AM05 run on RbBaBi (P6_3/mmc, hexagonal) finished: cell volume V (6 atoms) = 249.4 Å³
r²SCAN+D3(BJ) run on MgGeO3 (P2_1/m, monoclinic) finished: unit cell volume = 118.4 Å³, number of formula units Z = 2
r²SCAN+rVV10 run on C11H11NO4 (P2_1, monoclinic) finished: cell volume (54 atoms) = 493.6 Å³, volume per atom = 9.140 Å³
r²SCAN run on LaAgZn2 (Pnma) finished: volume of the unit cell = 333.2 Å³, number of formula units Z = 4, volume per atom = 20.82 Å³
PBEsol run on BaYMn2O5 (P4/mmm, tetragonal) (remark: not the ground state) finished: cell volume = 110.9 Å³, number of formula units Z = 1
r²SCAN run on MgRuP (Pnma, orthorhombic) finished: unit cell volume = 174.8 Å³, number of atoms in the cell = 12
r²SCAN run on MgY3O (Pmmm, orthorhombic) finished: volume of the unit cell (5 atoms) = 116.6 Å³
r²SCAN run on NaAgCuAuS2 (P21/c) finished: conventional cell volume (24 atoms) = 472.6 Å³
PET-OMat-S (machine-learned potential) run on Sc2ZrIn (P4/mmm, tetragonal) finished: unit cell volume = 92.90 Å³, number of atoms in the cell = 4
r²SCAN run on SbTeSe (C2/m, monoclinic) finished: cell volume V (Z = 4) = 409.6 Å³
MACE-MPA-0 (machine-learned potential) run on Pt6SnPb5 (R32, rhombohedral) finished: cell volume (hexagonal axes) = 815.5 Å³, number of atoms in the cell = 36
r²SCAN run on AlTi2V2N3 (P6_3/mmc, hexagonal) finished: volume of the unit cell = 172.2 Å³, number of atoms in the cell = 16, volume per atom = 10.76 Å³